Calculated properties

Compound & Symmetry & Functional & Share of the lattice thermal conductivity that is tunnelling between modes at 300 K by the Boltzmann equation in r2SCAN+U [%] & Mean width of the phonons, as a share of their frequency, at 300 K by the Boltzmann equation in r2SCAN+U [%] \\
\hline
Mn2V3O8 & C2/m & Boltzmann equation in r2SCAN+U & 10.58 & 3.30 \\